Within DFT-r2SCAN, orthorhombic SrPd2In5 (space group No. 71) is found to have a cell volume per atom of 23.6 Å³ per atom.
tetragonal ordered Cd0.8Hg0.2O (space group No. 87) was studied in SevenNet-0 (machine-learned potential), where its frequency of the lowest Γ-point optical mode (negative values denote imaginary frequencies) equals 74.04 cm^-1.
Sn incorporated on the Bi sublattice in triclinic Bi6Ti3TeO18 (space group No. 1) (site 1a at 0 0 0) was studied in DFT-HSE06, where its transition level ε(-/+) measured from the VBM equals 2.10 eV and its transition level ε(-/+) measured down from the CBM equals 1.64 eV.
trigonal CsVIO6 (space group No. 149) was studied in DFT-HSE06, where its size of the largest magnetic moment inside any vanadium atomic sphere equals 0.77 μB.
monoclinic MgAgAl4 (space group No. 12) was studied in DFT-r2SCAN, where its dip position in the reflection spectrum equals 630 nm and its dip reflectivity R_dip equals 77 %.
Within DFT-PBEsol, tetragonal AgAsF4 (space group No. 123) (remark: doubtful) is found to have a hole eff. mass (directional harmonic avg.) of 6.020 m_0.
orthorhombic Sc6CuZn5 (space group No. 65) was studied in DFT-r2SCAN, where its unscreened Drude ħω_p equals 4.43 eV, its minimum principal-axis bare plasma energy ħω_p,min equals 4.33 eV, its lowest plasmon excitation energy equals 13.32 eV, its α_s (opaque sample) equals 48 %, its light transmittance τ_v of a 10 nm layer equals 31 % and its hyperbolic window width equals 0.00 eV.
monoclinic Li2Ti3S6 (space group No. 12) was studied in DFT-HSE06, where its size of the largest magnetic moment inside any titanium atomic sphere equals 0.70 μB.
Within r2SCAN with hybrid band edges, amorphous La0.8Sc0.2O1.5 on GaN (remark: a learned potential made the glass) is found to have a valence-edge offset (barrier for holes) of 0.119 eV.
Within r2SCAN+rVV10, Pm-3m SrTiO3(100) on P63mc InN(10-10) is found to have a work of separation W_sep of 1.64 J m⁻², a minimum atom–atom distance between film and substrate of 1.91 angstrom and a dipole-induced potential shift at the interface of 0.41 eV.
monoclinic C14H16N2S2 (space group No. 14) was studied in r2SCAN+rVV10, where its avg. Bader charge (C) equals 0.07 e, its avg. Bader charge (H) equals 0.06 e, its avg. Bader charge (N) equals -1.26 e and its avg. Bader charge (S) equals 0.26 e.
monoclinic CuMg2Cl6 (space group No. 12) was studied in r2SCAN+U+rVV10, where its largest magnetic moment from the spin density integrated over an atomic sphere equals 0.63 μB.
A (001)-oriented surface of triclinic lanthanum phosphinate (space group No. 2) (terminated by H2P over O) was studied in DFT-r2SCAN, where its theoretical E_gap at the surface equals 5.53 eV.
A (110)-oriented surface of monoclinic RbTlS (space group No. 12) (16.8 Å film) was studied in DFT-r2SCAN (remark: doubtful: it includes the strain energy of another functional's geometry), where its specific surface energy equals 0.20 J m⁻².
Within PET-OMat-S (machine-learned potential), TiCoNiAl (space group F-43m) (remark: without LO-TO splitting) is found to have a highest-frequency Γ mode without LO–TO splitting of 324 cm^-1.
Na2Ni3Cl8 (space group R-3m) was studied in r2SCAN+U shifted to the HSE06 gap, where its refractive index at 589 nm (E ⊥ c) equals 1.82 and its n_c(589 nm) equals 1.78.
Within DFT-HSE06, CdZrO3 (space group Pnma) (on the lattice of CaZrO3) is found to have a theoretical lowest direct bandgap of 4.082 eV.
A Ga–Al defect pair (Ga_{Hf}–Al_{Zr}) in ordered Hf0.5Zr0.5O2 (space group No. 7) (an ordered alloy) was studied in DFT-r2SCAN (remark: some electrons of Al_Zr–Ga_Hf(-4) may be the host's own; the host may rearrange around Al_Zr–Ga_Hf(-4)), where its metastable transition level ε(4-/3-) measured from the VBM equals 4.52 eV.
rhombohedral ordered Mg0.25Zn0.75Rh (space group No. 166) was studied in DFT-r2SCAN, where its lightness in the CIE L*a*b* color space equals 74, its colour parameter a* equals 2, its colour coordinate b* equals -5 and its C* value in CIELAB color space equals 5.
Within DFT-r2SCAN, orthorhombic GdScS3 (space group No. 62) is found to have a VB1–VB2 splitting in the spin channel of the VBM of 0.10 eV.
Within r2SCAN+rVV10, trigonal InSiTe3 (space group No. 162) (at 600 K) is found to have a phononic part of the thermal conductivity for heat flow along the crystallographic a axis of 1.2 W m-1 K-1, a κ_L along b of 1.2 W m-1 K-1 and a c-axis lattice thermal conductivity of 0.47 W m-1 K-1.
Within DFT-r2SCAN, orthorhombic Sc2Al2B3N7 (space group No. 44) is found to have a theoretical lowest direct bandgap of 1.749 eV.
monoclinic CsRb5Cl2Br4 (space group No. 12) was studied in MACE-MPA-0 (machine-learned potential), where its cell volume per atom equals 42.0 Å³ per atom.
In2Ti2O7 (space group C2/m) (-1% biaxial strain in the (001) plane) was studied in HSE06+BSE, where its lowest direct exciton binding energy equals 0.682 eV, its energy of the first bright exciton equals 4.228 eV and its refractive index at 589 nm including excitonic effects equals 2.163.
monoclinic CaAsI (space group No. 11) was studied in r2SCAN+rVV10, where its plasma energy ħω_p equals 1.00 eV, its rms Fermi velocity ⟨v_F²⟩^(1/2) equals 4.05 ×10⁵ m/s, its ρ_0 × λ equals 351 ×10⁻¹⁶ Ω m², its smallest principal plasma frequency equals 0.07 eV, its largest principal plasma frequency equals 1.55 eV and its ρλ product along the best axis equals 167 ×10⁻¹⁶ Ω m².
Within r2SCAN+rVV10, tetragonal LaSbOTe2 (space group No. 129) is found to have a σ_abs/V for a small spherical nanoparticle in water at λ = 400–700 nm of 25 μm²/μm³ and a σ_abs/V for a small spherical nanoparticle in water at λ = 700–1350 nm of 4.2 μm²/μm³.
tetragonal manganese gallium sulfide (space group No. 82) was studied in DFT-r2SCAN, where its first-neighbor distance r(Ga–S) equals 2.28 angstrom and its first-neighbor distance r(Mn–S) equals 2.42 angstrom.
monoclinic Sb3AsO6 (space group No. 4) was studied in r2SCAN+rVV10, where its cell volume per atom equals 16.7 Å³ per atom.
Within r2SCAN+rVV10, monoclinic Sc3BrCl7 (space group No. 8) is found to have a density of states at the Fermi energy of 0.42 per eV per atom.
Within r2SCAN with spin–orbit coupling, Zr3Co (space group Cmcm) is found to have an orbital moment μ_L of Co for spins parallel to the c axis of 0.040 μB.
Within DFT-r2SCAN, LiDySe2 (space group R-3m) is found to have an electron band mass of 0.44 m_0.
β-sodium aluminum dioxide was studied in DFT-r2SCAN, where its magnetization M equals 0.00 μ_B/atom.